Simulation summary

## K2UWO6 (I4/mmm, no. 139)
r2SCAN+U results
energy offset ΔE to the next same-spin valence band: 0.75 eV